Formula & Space group & Method & Result \\
\hline
Al2SnO5 & Pnnm & HSE06 & unit cell volume 399.4 Å³; number of formula units Z 4; volume per atom 12.48 Å³ \\
CdZnSi2P4 & I-4 & SevenNet-l3i5 (machine-learned potential) & volume of the unit cell 328.4 Å³; number of formula units Z 2 \\